Computed values

- Sr₄BaS₅ [I4/mmm, tetragonal]: mBEEF cell volume V 585.0 Å³, number of formula units Z 2
- Mn₂Ni₄InSb [R-3m, rhombohedral]: PBE cell volume V (hexagonal axes) 334.5 Å³, number of atoms in the cell 24, volume per atom 13.94 Å³
- Sn₂Re₂STe₇ [P3m1, trigonal]: rVV10 cell volume V 351.3 Å³, number of formula units Z 1
- VMoN₂ [P-3m1, trigonal]: PET-OMAD-S (machine-learned potential) cell volume V (Z = 1) 36.39 Å³
- cotunnite-type CaH2 [Pnma]: revPBE+D3 cell volume V 134.9 Å³, number of atoms in the cell 12
- InGaSb₂ [P3m1, trigonal]: PBE+D3(BJ) cell volume V 126.6 Å³, number of formula units Z 1
- LiW₂N₄H₃ [R3m, rhombohedral]: vdW-DF3-opt2 cell volume V (hexagonal axes, 30 atoms) 260.7 Å³
- Zr₃CoGe₂ [Pnma, orthorhombic]: r2SCAN cell volume V (Z = 4) 440.6 Å³, volume per atom 18.36 Å³
- Ra2Rh5B4 [Fmmm]: PBE cell volume V (Z = 4) 691.2 Å³
- ordered Ge₀.₃₇₅Si₀.₆₂₅ [Cm, monoclinic]: GFN1-xTB (tight binding) cell volume V (16 atoms) 365.7 Å³
- Y₃ThN₄ [Pm-3m, cubic]: r2SCAN cell volume V (8 atoms) 123.4 Å³
- Mg2Si [Fm-3m]: r2SCAN+rVV10 cell volume V 252.3 Å³, number of atoms in the cell 12, volume per atom 21.02 Å³